DFT results

When Li3CaGa2 in C2/m is calculated with r2SCAN, the total spin moment is 0.00 μB/formula unit.
We ran r2SCAN+rVV10 on CaB2C6 in Fmm2 and found that its total spin moment is 0.00 μB/formula unit.
We ran PBE on CaTlGa in P-6m2 and found that its total spin moment is 0.00 μB/formula unit.
When Ac2Al2I in P63/mmc is calculated with r2SCAN+rVV10, the total spin moment is 0.00 μB/formula unit.
When Ba2In5As5 in Pnma is calculated with r2SCAN+rVV10, the total spin moment is 0.00 μB/formula unit.
When Pr3Ni13B2 in P6/mmm is calculated with r2SCAN (remark: 4f moments left out; the magnetic order is undecided), the total spin moment is 0.00 μB/formula unit.
When LaIr2P2 in C2 is calculated with PBE, the total spin moment is 0.00 μB/formula unit.
When RhP3H6 in R-3c is calculated with r2SCAN, the total spin moment is 0.00 μB/formula unit.
We ran r2SCAN+U on Ba2CuMgSb2F14 in P-1 and found that its total spin moment is 1.0 μB/formula unit.
We ran r2SCAN+U on Li3FeNbO5 in Cm and found that its total spin moment is 0.00 μB/formula unit.
When Pb4MnSe2Te3 in I4mm is calculated with WC (remark: not the ground state), the total spin moment is 5.0 μB/formula unit.
When CdP2H6I2 in C2/m is calculated with r2SCAN+rVV10, the total spin moment is 0.00 μB/formula unit.
When TlRhSnBr6 in R3 is calculated with vdW-DF-cx, the total spin moment is 0.00 μB/formula unit.
We ran WC on CoFe in R-3m and found that its total spin moment is 3.77 μB/formula unit.
When TaRhB in Cmcm is calculated with r2SCAN, the total spin moment is 0.1 μB/formula unit.
We ran r2SCAN+rVV10 on RbFeSe2 in I-4m2 and found that its total spin moment is 0.00 μB/formula unit.
We ran HSEsol on Sr2RuFeO6 in P4/mmm (remark: other calculations of this phase find no net moment) and found that its total spin moment is 5.20 μB/formula unit.
When Np2PH2Se in P-3m1 is calculated with r2SCAN, the total spin moment is 7.00 μB/formula unit.
We ran r2SCAN on MnPtSe4 in C2/m (remark: not the ground state) and found that its total spin moment is 3.05 μB/formula unit.
When PuVO5 in C2/c is calculated with r2SCAN+U, the total spin moment is 3.00 μB/formula unit.
When Sr2Co17 in R-3m is calculated with PBE, the total spin moment is 27.27 μB/formula unit.
When Fe4Rh5Cu in P4/mmm is calculated with HSE06, the total spin moment is 18.94 μB/formula unit.
We ran r2SCAN on La3MgO5Cl in P4/nmm and found that its total spin moment is 0.00 μB/formula unit.
When HgSb2 in R-3m is calculated with HSE06+D3, the total spin moment is 0.00 μB/formula unit.